Simulation summary

| crystal | space group | method | result |
|---|---|---|---|
| NiAs$_{2}$O$_{6}$ | P-31m | r²SCAN+U | rms displacement at 298 K (Ni, c) 0.068 Å; rms displacement at 298 K (Ni, perpendicular to c) 0.066 Å; rms displacement at 298 K (As, c) 0.060 Å; rms displacement at 298 K (As, perpendicular to c) 0.049 Å; rms displacement at 298 K (O, c) 0.068 Å; rms displacement at 298 K (O, perpendicular to c) 0.063 Å |
| Ba$_{5}$LaO$_{6}$ | C2/m | r2SCAN | rms displacement at 298 K (O, a) 0.105 Å; rms displacement at 298 K (O, b) 0.106 Å; rms displacement at 298 K (O, c) 0.105 Å |